Computed values

With r²SCAN+rVV10, we obtain for PbThF6 (space group C2) a calculated minimum vertical gap between the valence and conduction bands of 5.75 eV.